Calculated properties

r²SCAN+U fit to orders, Monte Carlo predicts that KCoO2 (space group #122) (transition: Néel) has a Néel temperature by the fit to orders of 680 K.